Within DFT-r2SCAN, amorphous Hf0.7Lu0.3O1.85 on Si (remark: a learned potential made the glass; this method failed its lab check) is found to have a dielectric film density of 9.115 g/cm3 and an electronic contribution to the insulator's dielectric constant of 4.019.

amorphous Be0.8Al0.2O1.1 on 4H-SiC was studied in DFT-r2SCAN (remark: a learned potential made the glass), where its dielectric film density equals 2.464 g/cm3 and its electronic contribution to the insulator's dielectric constant equals 2.612.

the GaN–a-Al2Ti2O7 interface was studied in DFT-r2SCAN (remark: a learned potential made the glass), where its dielectric film density equals 3.14 g/cm3 and its electronic contribution to the insulator's dielectric constant equals 3.65.

the Si–a-Zn0.8B0.2O1.1 interface was studied in DFT-r2SCAN (remark: a learned potential made the glass; this method failed its lab check), where its dielectric film density equals 4.584 g/cm3 and its electronic contribution to the insulator's dielectric constant equals 3.411.

the GaN–a-Ta0.9Ge0.1O2.45 interface was studied in DFT-r2SCAN (remark: a learned potential made the glass), where its dielectric film density equals 6.379 g/cm3 and its electronic contribution to the insulator's dielectric constant equals 3.725.

amorphous La0.5Si0.5O1.27N0.32 on GaN was studied in DFT-r2SCAN (remark: a learned potential made the glass), where its dielectric film density equals 4.62 g/cm3 and its electronic contribution to the insulator's dielectric constant equals 3.52.

the GaN–a-Y0.7Ti0.3O1.65 interface was studied in DFT-r2SCAN (remark: a learned potential made the glass), where its dielectric film density equals 4.665 g/cm3 and its electronic contribution to the insulator's dielectric constant equals 4.083.

the 4H-SiC–a-Ca2Y2O5 interface was studied in DFT-r2SCAN (remark: a learned potential made the glass), where its dielectric film density equals 3.92 g/cm3 and its electronic contribution to the insulator's dielectric constant equals 3.49.